DFT results

- ZnAl4Sb4S (space group R3m), +3.38% shear strain between [0001] and [1-100]: r2SCAN meta-GGA strain energy per atom 2.644 meV per atom, shearing stress 0.894 GPa
- Fe3Si (space group Fm-3m), -2.4% uniaxial strain along [001]: PET-OMat-S (machine-learned potential) strain energy per atom 3.322 meV per atom, tension-positive uniaxial stress -4.101 GPa
- ScAg5As (space group P4/mmm), -1% biaxial strain in the (001) plane: SevenNet-l3i5 (machine-learned potential) strain energy per atom 0.802 meV per atom, mean biaxial stress (tension positive) -0.654 GPa
- PTa (space group No. 109), -0.8% [110] uniaxial strain: WC strain energy per atom 1.313 meV per atom, tension-positive uniaxial stress -3.359 GPa
- Ag2RuSc3 (space group No. 123), ε = +2% along [001], all other strain components zero: PET-OMat-S (machine-learned potential) strain energy per atom 2.692 meV per atom, tension-positive uniaxial stress 2.193 GPa
- MgO3Zn2 (space group No. 164), under biaxial strain of +1.6% in the (0001) plane: DFT (PBEsol) strain energy per atom 4.909 meV per atom, mean biaxial stress (tension positive) 5.207 GPa
- Al4Ge2NiY2 (space group No. 139), -3.6% (110) biaxial strain, out-of-plane dimension fixed: PET-OMat-S (machine-learned potential) strain energy per atom 36.72 meV per atom, mean biaxial stress (tension positive) -9.732 GPa
- LaTeSe2O (space group P4/nmm), +1.5% biaxial strain in the (001) plane: MACE-MPA-0 (machine-learned potential) strain energy per atom 4.652 meV per atom, mean biaxial stress (tension positive) 2.028 GPa
- BeHgMg2Te6Zn2 (space group No. 5), +4.5% shear deformation between [100] and [010]: PET-OMat-S (machine-learned potential) strain energy per atom 4.570 meV per atom, shearing stress 1.035 GPa
- rhombohedral Bi (space group No. 166), +3% [1-100] uniaxial strain: PET-OMat-S (machine-learned potential) (remark: doubtful: it relaxed to a cell whose proportions differ from the given one's by over 8%) strain energy per atom -0.139 meV per atom, tension-positive uniaxial stress -0.262 GPa
- Co4Cu3Fe (space group No. 47), under biaxial strain of +1% in the (100) plane: EAM (force field) strain energy per atom 0.807 meV per atom, mean biaxial stress (tension positive) 1.050 GPa
- MnAl (space group Pm-3m), +2.4% biaxial strain in the (001) plane: SevenNet-l3i5 (machine-learned potential) strain energy per atom 2.645 meV per atom, mean biaxial stress (tension positive) 1.438 GPa
- ordered Cd0.5Hg0.5Se0.25S0.5Te0.25 (space group No. 6), ε = +2% along [010], all other strain components zero: r2SCAN meta-GGA strain energy per atom 2.576 meV per atom, tension-positive uniaxial stress 1.417 GPa
- ordered Mg0.5Cd0.5S (space group No. 160), under biaxial strain of -1.5% in the (0001) plane: PBEsol+D3(BJ) strain energy per atom 3.111 meV per atom, mean biaxial stress (tension positive) -1.466 GPa
- ordered Mg0.5Zn0.5Co2S4 (space group No. 216), under biaxial strain of -2% in the (111) plane: r2SCAN meta-GGA strain energy per atom 9.506 meV per atom, mean biaxial stress (tension positive) -4.652 GPa
- ordered Si0.2Ge0.8 (space group No. 166), under biaxial strain of +1% in the (11-20) plane: DFT (PBEsol) strain energy per atom 2.122 meV per atom, mean biaxial stress (tension positive) 1.639 GPa
- hexagonal diamond Si (space group P63/mmc), +2% biaxial strain in the (11-20) plane: r2SCAN meta-GGA strain energy per atom 11.17 meV per atom, mean biaxial stress (tension positive) 4.320 GPa
- Sc4PSe3 (space group Pm-3m), -2% biaxial strain in the (111) plane: DFT-LDA strain energy per atom 7.279 meV per atom, mean biaxial stress (tension positive) -3.140 GPa
- tungstenite (S2W) (space group No. 194), +2.25% [11-20] uniaxial strain: DFT-LDA strain energy per atom 6.167 meV per atom, tension-positive uniaxial stress 5.150 GPa
- ordered Ga0.5Al0.5P (space group No. 166), under biaxial strain of +2% in the (0001) plane: r2SCAN meta-GGA strain energy per atom 9.244 meV per atom, mean biaxial stress (tension positive) 3.532 GPa
- ordered Ta0.1Nb0.9 (space group No. 123), under biaxial strain of +1% in the (001) plane: MACE-MPA-0 (machine-learned potential) strain energy per atom 2.457 meV per atom, mean biaxial stress (tension positive) 2.112 GPa
- Co2Ni2Pt3 (space group No. 107), +1.2% [110] uniaxial strain: EAM (force field) strain energy per atom 0.552 meV per atom, tension-positive uniaxial stress 1.179 GPa
- As2BrCClSr2 (space group No. 8), -1.5% [010] uniaxial strain: SevenNet-0+D3(BJ) (machine-learned potential) (remark: doubtful: it relaxed to a cell whose proportions differ from the given one's by over 8%) strain energy per atom -0.059 meV per atom, tension-positive uniaxial stress 0.054 GPa
- Ca8Co (space group No. 225), +1.5% [110] uniaxial strain: HSE06 hybrid DFT strain energy per atom 0.837 meV per atom, tension-positive uniaxial stress 0.419 GPa
- Sb2Se2Te (space group No. 160), +2.4% [1-100] uniaxial strain: rVV10 strain energy per atom 3.016 meV per atom, tension-positive uniaxial stress 1.347 GPa
- monoclinic CaGe2O5, -3% [010] uniaxial strain: r2SCAN+D3(BJ) strain energy per atom 8.598 meV per atom, tension-positive uniaxial stress -8.082 GPa
- Cl3H4NPb (space group No. 146), +2.25% shear deformation between [1-100] and [0001]: DFT (PBEsol) strain energy per atom 0.289 meV per atom, shearing stress 0.218 GPa
- Bi3Br2ISr6 (space group No. 12), under biaxial strain of +3% in the (001) plane: MACE-MPA-0 (machine-learned potential) strain energy per atom 9.414 meV per atom, mean biaxial stress (tension positive) 1.209 GPa
- CaCu2Pb2Sc (space group No. 164), +1.5% (0001) biaxial strain, out-of-plane dimension fixed: SevenNet-0 (machine-learned potential) strain energy per atom 5.223 meV per atom, mean biaxial stress (tension positive) 2.369 GPa
- O4SnSr2 (space group No. 14), +0.8% [010] uniaxial strain: DFT (PBEsol) strain energy per atom 0.342 meV per atom, tension-positive uniaxial stress 0.974 GPa
- ordered Ta0.5Nb0.5Mo6 (space group No. 148), under biaxial strain of +1.5% in the (0001) plane: SevenNet-l3i5 (machine-learned potential) strain energy per atom 4.306 meV per atom, mean biaxial stress (tension positive) 2.755 GPa
- PbRuTeO6 (space group P312), -1% biaxial strain in the (0001) plane: SevenNet-0 (machine-learned potential) strain energy per atom 1.453 meV per atom, mean biaxial stress (tension positive) -1.558 GPa